According to r2SCAN, the (001) TiHf₂O₆ surface (P4₂/mnm, No. 136) (d_slab = 18.7 Å) has a specific surface energy of 2.1 J/m^2.

According to HSE06, Mg2SbAs3 (Cmc21) (at 1.5 GPa) has a calculated band gap Eg of 1.2 eV.